DFT results

Formula & Space group & Theory & Result \\
\hline
CeIr2Ge2 & P4/nmm & r²SCAN & Ce 5d PDOS at EF (states/eV/Ce atom) 0.48; Ce 4f PDOS at EF (states/eV/Ce atom) 1.58; Ir 5d PDOS at EF (states/eV/Ir atom) 0.32; Ge 4s PDOS at EF (states/eV/Ge atom) 0.026; Ge 4p PDOS at EF (states/eV/Ge atom) 0.25 \\
La2Au3Zn4Al & P-4m2 & r²SCAN & La 5d PDOS at EF (states/eV/La atom) 1.19; La 4f PDOS at EF (states/eV/La atom) 0.13; Au 5d PDOS at EF (states/eV/Au atom) 0.088; Zn 3d PDOS at EF (states/eV/Zn atom) 0.010; Al 3p PDOS at EF (states/eV/Al atom) 0.60 \\